Within r2SCAN, LiTcO4 (lithium technetium oxide) (Fd-3m) is found to have a density of 3.49 g/cm³, an energy above competing phases of 51 meV/atom and a cohesive energy of 4.94 eV/atom.
Within PBEsol, B6As (R-3m) is found to have a lowest optical phonon at the zone centre (negative if imaginary) of 222.9 cm⁻¹, a mean lattice thermal conductivity at 300 K of 132.8 W/(m K), a lattice thermal conductivity across the c axis at 300 K of 143.2 W/(m K), a lattice thermal conductivity along the c axis at 300 K of 112.0 W/(m K) and a mean lattice thermal conductivity at 300 K with a single isotope of each element of 143.0 W/(m K). When B6As (R-3m) is measured, the thermal conductivity is 1.2 W/(cm K) (boron carbide type, rhombohedral, 300 K, crystal orientation not reported), the thermal conductivity is 1.2 W/(cm K) (rhombohedral) and the thermal conductivity is 1.2 W/(cm K) (single crystal, 298 K).
NaCu3O2 (R-3m) was studied in r2SCAN, where its static dielectric constant equals 7.8.
Within PBEsol, Ga2AlP3 (P3m1) is found to have a volume of 20.2 Å³ per atom.
Within HSE06, Mn2O3 (R-3) is found to have a formation energy of -1.83 eV per atom. In the lab, Mn2O3 (bixbyite, Ia-3) shows a formation enthalpy of -959 kJ/mol, or -1.988 eV/atom (298 K).
Mn3Ta6O11 (manganese tantalum oxide) (P-3m1) was studied in r2SCAN+U, where its formation energy equals -2.45 eV per atom.
CsNaLi3Cl5 (cesium sodium lithium chloride) (Pm) was studied in r2SCAN, where its electronic permittivity equals 2.44, its lowest optical vibration at Γ equals 46 cm⁻¹, its highest vibration at Γ, with the longitudinal shift equals 445 cm⁻¹ and its mean frequency of the polar vibrations equals 106 cm⁻¹.
Rb2UZrO6 (rubidium uranium zirconium oxide) (P4/mmm) was studied in r2SCAN, where its volume equals 15.3 Å³ per atom.
The F_i^{×} defect in fluorite CaF2 (24-atom cell) was studied in PBEsol, where its net spin moment of the cell equals 1 μB and its largest spin moment on one atom equals 0.416 μB.
Within Boltzmann equation in PET-MAD, on a structure that the potential relaxed and DFT didn't, Cs2SbO2(AsO4) (P21/m) (temperature: 300) is found to have a mean lattice thermal conductivity at 300 K by the Boltzmann equation in a learned potential of 1.39 W/(m K), a lattice thermal conductivity in its best direction at 300 K by the Boltzmann equation in a learned potential of 2.91 W/(m K), a lattice thermal conductivity in its worst direction at 300 K by the Boltzmann equation in a learned potential of 0.46 W/(m K), a ratio of the best direction's lattice thermal conductivity to the worst's at 300 K by the Boltzmann equation in a learned potential of 6.39, a mean lattice thermal conductivity with one isotope of each element at 300 K by the Boltzmann equation in a learned potential of 1.41 W/(m K) and a mean width of the phonons, as a share of their frequency, at 300 K by the Boltzmann equation in a learned potential of 4.4 %.
Within LDA, YNi2B2C (I4/mmm) is found to have a volume of 10.2 Å³ per atom.
CaIrInH6 (F-43m) was studied in r2SCAN, where its density equals 5.44 g/cm³, its energy above competing phases equals 153 meV/atom and its cohesive energy equals 3.15 eV/atom.
Within r2SCAN+rVV10, Ca2RuH6 (calcium ruthenium hydride) (Fm-3m) is found to have a net magnetic moment of 0.00 μB per atom.
Cs2Po (Fm-3m) was studied in r2SCAN+rVV10, where its volume equals 61.5 Å³ per atom.
Within MACE-MPA-0 (machine-learned potential), ZnGa2GeO6 (I4/m) is found to have a lowest optical phonon at the zone centre (negative if imaginary) of -325.1 cm⁻¹.
Ca2PCl (R-3m) was studied in r2SCAN, where its net magnetic moment equals 0.00 μB per atom.
Co2H (cobalt hydride) (P-3m1) (double counting: fixed, kelvin: 600) was studied in PBEsol+DMFT at 600 K with a fixed double counting, where its magnetic ions' share of the states at the poorer edge of the gap by DMFT, taken as 0 if there is no gap or a wide band sets it equals 0.0 % and its mean lasting moment of the Co atoms by DMFT equals 0.7 μB.
the Nb-W compound NbW3 (Pm-3m) was studied in PBEsol, where its lowest optical phonon at the zone centre (negative if imaginary) equals 102.6 cm⁻¹.
Hf3Si2 (hafnium silicide) (P4/mbm) was studied in r2SCAN+rVV10, where its density of states within about 0.2 eV of the Fermi level equals 0.624 states/eV per atom.
Within r2SCAN+rVV10, Cs2WCl4F2 (I4/mmm) is found to have a density of 4.11 g/cm³, an energy above competing phases of 75 meV/atom and a cohesive energy of 3.99 eV/atom.
Within r2SCAN+D3(BJ), zinc-blende AlP (F-43m) (-1.6% biaxial strain in the (110) plane) is found to have a volume of 19.9 Å³ per atom.
Within PBE, the W-V compound WV2 (Fd-3m) is found to have a density of states within about 0.2 eV of the Fermi level of 0.554 states/eV per atom.
Sr3In2P4 (strontium indium phosphide) (Pnnm) was studied in r2SCAN+rVV10, where its mean electron effective mass equals 0.22 electron masses.
Within r2SCAN, a two-dimensional (2D) nanosheet of rhombohedral CrCl3 (R-3) (2 layers) is found to have a surface ionization energy of 7.38 eV.